Calculated properties

| formula | space group | method | D(E$_{F}$) [per eV per atom] |
|---|---|---|---|
| La$_{8}$PtGe$_{5}$ | I$\bar{4}$, tetragonal | DFT (r2SCAN) | 0.28 |
| BaPdZn | P2$_{1}$3, cubic | DFT (r2SCAN) | 0.68 |
| Ca$_{7}$Mg$_{6}$Si$_{14}$ | P6/mmm, hexagonal | DFT (r2SCAN) | 0.14 |
| Y$_{2}$Ni$_{3}$RuP$_{4}$ | P$\bar{4}$m2, tetragonal | DFT (r2SCAN) | 0.22 |
| RbPtTeO6 | P312 | DFT (r2SCAN) | 0.11 |
| TiVInC | P-6m2 | DFT (r2SCAN) | 0.42 |
| ε-titanium(II) oxide | - | r2SCAN+U | 0.10 |
| Ba$_{4}$GaSn$_{3}$ | Pmm2, orthorhombic | DFT (r2SCAN) | 0.39 |
| TbRuGa$_{3}$ | Pm$\bar{3}$m, cubic | DFT (r2SCAN) | 0.34 |
| Fe$_{2}$CuGe$_{2}$ | Pmma, orthorhombic | DFT (r2SCAN) | 0.28 |
| Sr$_{8}$CuAu$_{2}$ | C2/m, monoclinic | DFT (r2SCAN) | 0.84 |
| Ca2IrGe2 | P4/mbm | DFT (r2SCAN) | 0.31 |
| VMnFeCo | F$\bar{4}$3m, cubic | DFT (r2SCAN) | 0.30 |
| TaVMn2Fe2Ge2 | P-4m2 | DFT (r2SCAN) | 0.56 |
| BaAgSn$_{3}$ | I4mm, tetragonal | DFT (r2SCAN) | 0.25 |
| ZrMnRh$_{2}$ | Fm$\bar{3}$m, cubic | DFT (r2SCAN) | 0.29 |
| Hf$_{2}$ZnAl$_{2}$ | C2/m, monoclinic | DFT (r2SCAN) | 0.51 |
| Ca$_{4}$IrSn | C2/c, monoclinic | DFT (r2SCAN) | 0.60 |
| Mn$_{2}$TaAl | P4/mmm, tetragonal | DFT (r2SCAN) | 0.59 |
| La$_{3}$RhGa$_{2}$ | Pnma, orthorhombic | DFT (r2SCAN) | 0.79 |
| MnRhPdIn | I$\bar{4}$m2, tetragonal | DFT (r2SCAN) | 0.16 |
| TiNbGa$_{6}$ | P4/mmm, tetragonal | DFT (r2SCAN) | 0.20 |
| GeTaSe$_{4}$ | C2/m, monoclinic | r2SCAN+rVV10 | 0.34 |
| La2YNi4Ga2 | C2/m | DFT (r2SCAN) | 0.61 |